Q: What does PBEsol+DMFT give for L21 NbRu2Ga?
A: The γ is 0.544 mJ/(mol K²).

Task: estimate the PBEsol+DMFT result for Nb2Co3NiSi4 (P-4m2, No. 115).
Answer: γ 22.42 mJ/(mol K²)

Q: What does PBEsol+DMFT give for ScZrCoZn (P4mm)?
A: The γ is 14.408 mJ/(mol K²).

Q: What does PBEsol+DMFT give for CoIr3Pt8 (C2/m)?
A: The γ is 78.23 mJ/(mol K²).

Q: What does PBEsol+DMFT give for AgCuBr6 (P312, No. 149)?
A: The γ is 11.912 mJ/(mol K²).

Task: estimate the PBEsol+DMFT result for Ti4Pt2Si3Ge (Amm2, No. 38).
Answer: γ 19.43 mJ/(mol K²)

Task: estimate the PBEsol+DMFT result for PdCuO2 (R-3m).
Answer: γ 20.004 mJ/(mol K²)

Q: What does PBEsol+DMFT give for iron pernitride (FeN2) (Pnnm, No. 58)?
A: The γ is 16.011 mJ/(mol K²).

Q: What does PBEsol+DMFT give for Ta2Co (I4/mcm, No. 140)?
A: The γ is 6.021 mJ/(mol K²).

Q: What does PBEsol+DMFT give for the (110) surface of Pt2NiAg (P4/mmm) (3.9 Å film)?
A: The γ is 25.308 mJ/(mol K²).

Task: estimate the PBEsol+DMFT result for NbCoNi4 (F-43m, No. 216).
Answer: γ 127.50 mJ/(mol K²)

Task: estimate the PBEsol+DMFT result for V4CrMn (P4/mmm, No. 123) (+2.4% (100) biaxial strain, out-of-plane dimension fixed).
Answer: γ 16.152 mJ/(mol K²)

Q: What does PBEsol+DMFT give for NbCrN (P4/nmm, No. 129) (shear strain of +4.5% between the [100] and [001] directions)?
A: The γ is 3.312 mJ/(mol K²).

Q: What does PBEsol+DMFT give for Ru3Al2B2 (Cmmm, No. 65)?
A: The γ is 8.568 mJ/(mol K²).

Q: What does PBEsol+DMFT give for FeIr2Co (Pmmn) (+1% biaxial strain in the (001) plane)?
A: The γ is 38.200 mJ/(mol K²).

Q: What does PBEsol+DMFT give for TaFeGa5 (P4/mmm, No. 123) ((001) biaxial strain, ε = -2.25%)?
A: The γ is 7.826 mJ/(mol K²).

Q: What does PBEsol+DMFT give for Ti2MnFe (Pm-3m, No. 221)?
A: The γ is 12.284 mJ/(mol K²).

Task: estimate the PBEsol+DMFT result for cubic LaTiO3 (Pm-3m) (at 16 GPa).
Answer: γ 5.620 mJ/(mol K²)

Q: What does PBEsol+DMFT give for the (10-11) facet of Ta12Cr (R-3m, No. 166) (9.2 Å slab)?
A: The γ is 37.09 mJ/(mol K²).

Q: What does PBEsol+DMFT give for SnVS2Se2 (P-3m1)?
A: The γ is 26.106 mJ/(mol K²).

Task: estimate the PBEsol+DMFT result for NiPdZn10 (Imm2, No. 44) (under uniaxial strain of +1.5% in the [010] direction).
Answer: γ 8.65 mJ/(mol K²)

Q: What does PBEsol+DMFT give for AgCo3CuAl3 (P4mm, No. 99)?
A: The γ is 100.56 mJ/(mol K²).

Task: estimate the PBEsol+DMFT result for TiNi2P2 (I4/mmm) (on the lattice of ScNi2P2).
Answer: γ 6.380 mJ/(mol K²)

Task: estimate the PBEsol+DMFT result for Hf3VCo4 (P4/mmm, No. 123).
Answer: γ 42.384 mJ/(mol K²)

Q: What does PBEsol+DMFT give for Pd3Au (I4/mmm, No. 139) ((100) biaxial strain, ε = -2.25%)?
A: The γ is 14.928 mJ/(mol K²).

Task: estimate the PBEsol+DMFT result for the (010) surface of Ti4FeNi (Cmmm) (14.3 Å film).
Answer: γ 29.532 mJ/(mol K²)

Q: What does PBEsol+DMFT give for a (001)-oriented film of Co2Pt (approx. thickness 11 Å, Ni instead of the outermost Co)?
A: The γ is 55.92 mJ/(mol K²).

Q: What does PBEsol+DMFT give for Hf3Fe2Ni (P4/mmm, No. 123)?
A: The γ is 14.328 mJ/(mol K²).

Task: estimate the PBEsol+DMFT result for the (10-11) facet of Pd2AuSi4 (R-3m, No. 166) (10.0 Å slab).
Answer: γ 4.865 mJ/(mol K²)

Task: estimate the PBEsol+DMFT result for PtPdSn4 (P4/mmm, No. 123).
Answer: γ 4.926 mJ/(mol K²)

Q: What does PBEsol+DMFT give for the (101) surface of NbAu4 (I4/m) (10.5 Å film)?
A: The γ is 9.295 mJ/(mol K²).

Q: What does PBEsol+DMFT give for Ir7Ni (Fm-3m, No. 225) (under uniaxial strain of -1.5% in the [110] direction)?
A: The γ is 37.280 mJ/(mol K²).